Formula, Symmetry, Functional, Magnetic moment per formula unit [μB]
NaCo2O4, No. 11, r2SCAN+U, 0.00
Cu3FeS4, No. 215, DFT-HSE06, 3.00
Sr3PbS4, Pm-3m, DFT-HSE06, 0.00
Tl2CaMnI6, R3, r2SCAN+U+rVV10, 0.00